{"formula": "ZnHfN₂", "sg": "P3m1", "case": "under uniaxial strain of +4.5% in the [0001] direction", "xc": "r2SCAN", "mean transverse normal strain [%]": -0.719}
{"formula": "digallium trisulfide", "sg": "I4₁md", "case": "under uniaxial strain of +2% in the [001] direction", "xc": "HSE06", "mean transverse normal strain [%]": -0.273}
{"formula": "SiGe", "sg": "P4₃22", "case": "under uniaxial strain of -1.2% in the [001] direction", "xc": "r2SCAN", "mean transverse normal strain [%]": 0.330}